DFT results

r2SCAN+rVV10 gives rhombohedral LiC3O3N3H3Cl (space group R3m, No. 160) an energy per unit area required to peel a layer from the bulk of 51.7 meV/Å^2, an energy per atom required to isolate a layer from the bulk of 190 meV per atom, an electrostatic potential step across the monolayer of 3.95 eV and a vertical distance between the top and bottom atoms of a layer of 2.77 Å.
r2SCAN+rVV10 predicts that monoclinic MnSnSe3 (space group P21/m, No. 11) has an energy per unit area required to peel a layer from the bulk of 18.5 meV/Å^2, an energy per atom required to isolate a layer from the bulk of 47 meV per atom, an interlayer binding energy for an energetically more favourable stacking of 19.9 meV/Å^2, a monolayer DOS at EF of 0.27 per eV per atom and a valence–conduction band overlap in the monolayer of 0.41 eV.